Calculated properties

crystal, space group, theory, result
InAl2As3, Cc, AM05, conventional cell volume 590.7 Å³; number of atoms in the cell 24
rock-salt CsCl, -, CHGNet 0.3.0 (machine-learned potential), conventional cell volume 360.9 Å³; number of formula units Z 4
Sn3Pb2Si3, No. 38, r²SCAN+SOC, conventional cell volume 484.3 Å³; number of formula units Z 2
ScTaGa, No. 129, r2SCAN meta-GGA, conventional cell volume 116.0 Å³; number of formula units Z 2